Computed values

compound & symmetry & theory & result \\
\hline
Rb2CuZn3F12 & P21/m & DFT (r2SCAN) & magnetisation 0.053 T; spin polarisation at Fermi level 58 % \\
KLiNpBr5 & C2/c & r2SCAN+rVV10 & magnetisation 0.17 T \\
Pb8MnFe2F24 & #14 & r2SCAN+U & magnetisation 0.11 T \\
WNi9Sb2 & #123 & DFT (r2SCAN) & magnetisation 0.14 T; spin polarisation at Fermi level -9 % \\
ScFeNiP2 & I-4m2 & DFT (r2SCAN) & magnetisation 0.29 T; spin polarisation at Fermi level -2 % \\
CePdCd & #189 & DFT (r2SCAN) & magnetisation 0.20 T; spin polarisation at Fermi level 18 % \\
FePt2 & Cmcm & DFT (r2SCAN) & magnetisation 1.06 T; spin polarisation at Fermi level -50 % \\
Ce2W3O12 & C2/c & r2SCAN+U & magnetisation 0.092 T \\
MnPd4Pt & #65 & DFT (r2SCAN) & magnetisation 0.74 T; spin polarisation at Fermi level -18 % \\
Na3LiU3S8 & #166 & DFT (r2SCAN) & magnetisation 0.19 T \\
CsAgIrCl6 & #149 & r2SCAN+rVV10 & magnetisation 0.041 T; spin polarisation at Fermi level -100 % \\
alpha-K2AgF4 & - & DFT (r2SCAN) & magnetisation 0.095 T \\